crystal, space group, case, method, calculated band-gap energy [eV], observed
C13H13NO5, Pc, -, r2SCAN+rVV10, 2.96, -
MgCdO2, P4/nmm, -, PBE0-1/3, 3.58, -
SrCaAsI, R3m, -, DFT (PBEsol), 1.34, -
LaGaF6, Fm-3m, -, HSE06 hybrid DFT, 8.95, -
CaLa2Ag3Au3, P-62m, -, MS-B86bl, 0.00, -
zircon-type hafnium silicate, -, +1% biaxial strain in the (001) plane, MGGAC, 6.05, unstrained HfSiO4 (amorphous): band gap = 6.0 eV
NaY(CO3)F2, Pnma, -, HSE06 hybrid DFT, 7.34, -
V5Zn2Ga2, C2/m, -, r2SCAN meta-GGA, 0.00, -
InSe, Pmmn, -, HSE06 hybrid DFT, 0.00, "InSe (phase not stated): band gap = 1.27 eV (single crystal, n-type, long-wavelength photoresponse cut-off, photocurrent spectrum cut-off)"
CrIrTe4, C2/m, -, HSE06 hybrid DFT, 0.00, -
scheelite-type sodium perrhenate, -, -, HSE06 hybrid DFT, 5.05, -
Pb3O2Br2, Pnma, -, HSE06 hybrid DFT, 3.17, -